First-principles data

We ran r2SCAN on tetragonal Sr2Pt4AgIn3 (P-4m2, #115) and found that its In 5p orbital occupancy per atom is 2.3 and its band center ε_5p − E_F of occupied In states is -3.05 eV.
When orthorhombic metaarsenous acid (Pna2_1, #33) is calculated with r2SCAN+rVV10, the cell volume per atom is 12.3 Å^3/atom.
We ran r2SCAN on Li2SrMg10 (Fmmm) and found that its E_form is -0.04 eV/atom.
When trigonal Hg3Zn3Se5Te (P3m1, #156) is calculated with HSE06 (remark: doubtful: it includes the strain energy of another functional's geometry), the E_form is -0.53 eV/atom.
We ran r2SCAN with spin–orbit coupling on monoclinic ScSbO4 (C2/c, #15) and found that its VB spin splitting is 0.00 meV, its α (VB spin splitting) is 0.00 eV Å, its spin-splitting energy ΔE (CB) is 0.00 meV and its conduction-band spin-splitting constant α is 0.00 eV Å.
We ran HSE06 with spin–orbit coupling on holes in K3CaHP2O8 (C2/m) and found that its Seebeck coefficient α for a doping density of 1e+18/cm³ at 900 K is 842 μV/K, its Seebeck coefficient α for a doping density of 1e+19/cm³ at 900 K is 644 μV/K, its Seebeck coefficient α for a doping density of 1e+20/cm³ at 900 K is 446 μV/K and its Seebeck coefficient α for a doping density of 1e+21/cm³ at 900 K is 254 μV/K.
When Sb(Ge) (site 1 of 3) in monoclinic Ge5Te6 (C2/m, #12) (site fraction 1/15) is calculated with LDA (remark: doubtful: it includes the strain energy of another functional's geometry), the energy of substitution is -0.03 eV.
We ran r2SCAN+D3(BJ) on triclinic Sr2Se3 (P-1, #2) and found that its calculated band gap is 1.36 eV.
When Co4Pd5PtNi2 (P1) (P1 order with 25% unlike pairs) is calculated with PET-OMat-S (machine-learned potential), the total energy with respect to the P1 configuration with 40% unlike-atom pairs is -10.18 meV atom⁻¹.
We ran r2SCAN on tetragonal BaZn2Al6 (P4/mmm, #123) and found that its average Bader volume per Ba atom is 26.8 Å3, its average Bader volume per Zn atom is 22.3 Å3 and its average Bader volume per Al atom is 17.9 Å3.
When Ti in place of Ni at the interface of NiGe(101) on Ge(111) (1.79×10¹⁴ per cm²) is calculated with r2SCAN (remark: the Fermi level reaches a band edge; an idealized interface; this method failed its lab check), the change in electron barrier height upon doping is 0.08 eV.
We ran r2SCAN+rVV10 on ZrSe2 on PtTeS and found that its areal binding energy is 14.93 meV/Å^2, its interface spacing is 3.255 Å and its interfacial dipole is -0.103 eV.
We ran r2SCAN+rVV10 with HSE06 band edges on praseodymium substituting for silver in AgInGeTe4 (I-4) (remark: further charges may be stable) and found that its luminescence band width at 300 K for capture of a hole by the defect with charge +1 is 0.31 eV.
We ran r2SCAN on SrHgF6 (R-3m) and found that its total magnetic moment per atom is 0.00 μB/atom.
We ran r2SCAN+rVV10 on monoclinic HfTe3(001) grown on orthorhombic Cu3Al(100) and found that its work of separation W_sep is 0.83 J/m², its d_min (film–substrate) is 2.65 Å and its interfacial contact potential is 0.18 eV.
When monoclinic Mg2Ag3Ga4 (C2/m, #12) is calculated with r2SCAN, the volume-specific absorption cross-section σ_abs/V of a small sphere in H₂O (400–700 nm) is 8.7 μm²/μm³ and the volume-specific absorption cross-section σ_abs/V of a small sphere in H₂O (700–1350 nm) is 2.3 μm²/μm³.